1. rhombohedral K$_{2}$PbO$_{6}$H$_{6}$ (space group R-3): DFT-r2SCAN electron DOS mass m$_{de}$ 0.50 m0, effective density of states at the conduction band edge at 300 K 8.9e+18 cm⁻³, CB1–CB2 separation 4.42 eV, hole eff. mass 4.7 m0, DOS effective mass m*$_{DOS}$ (holes) 11 m0, VB effective density of states at 300 K 9.3e+20 cm⁻³
2. monoclinic VNaF$_{6}$ (space group C2/m): DFT-r2SCAN electron DOS mass m$_{de}$ 31 m0, effective density of states at the conduction band edge at 300 K 4.4e+21 cm⁻³, CB1–CB2 separation 0.00 eV, hole eff. mass 10 m0, DOS effective mass m*$_{DOS}$ (holes) 15 m0, VB effective density of states at 300 K 1.5e+21 cm⁻³